When the Co-Ir-Pt compound Co₁₄IrPt (No. 123) is calculated with DFT-r2SCAN, the theoretical band gap is 0.00 eV. When GaKO₆Si₂ leucite (No. 88) is calculated with DFT-HSE06, the theoretical band gap is 6.26 eV. We ran DFT-HSE06 on the rhodium boride Rh₂B (No. 136) and found that its theoretical band gap is 0.00 eV. When GGG garnet is calculated with HSE12s, the theoretical band gap is 5.46 eV. When it is measured, the band gap is 5.7 eV (garnet, 298 K). When the lanthanum bismuth aluminum oxide LaBiAl₂O₆ (No. 146) is calculated with G0W0 with spin-orbit coupling, the theoretical band gap is 4.57 eV. When O₃SiSn (No. 13) is calculated with DD-r2SCANH with spin-orbit coupling, the theoretical band gap is 4.42 eV. When the barium beryllium plutonium oxide Ba₂Be₂PuO₆ (No. 166) is calculated with DFT-HSE06, the theoretical band gap is 3.10 eV. We ran DFT (LDA) on the strontium lanthanum platinum phosphide SrLaPt₂P₂ (No. 164) and found that its theoretical band gap is 0.00 eV. We ran DFT-r2SCAN on the Ca-La-Co compound CaLa₆Co₃ (No. 11) and found that its theoretical band gap is 0.00 eV. We ran DFT-HSE06 on FrPaO3 (Pm-3m) and found that its theoretical band gap is 4.50 eV. When TiGa7 (Fm-3m) (+0.5% biaxial strain in the (001) plane) is calculated with HSEsol, the theoretical band gap is 0.00 eV. When CdMgSSe₂Zn (No. 9) is calculated with r2SCAN+D4, the theoretical band gap is 2.21 eV.